First-principles data

When YAuGeTe3 [P21/m] is calculated with r2SCAN+rVV10, the formation enthalpy is -0.63 eV atom⁻¹.
We ran DFT (r2SCAN) on AlIn5As6 [P-4m2, #115] and found that its formation enthalpy is -0.42 eV atom⁻¹.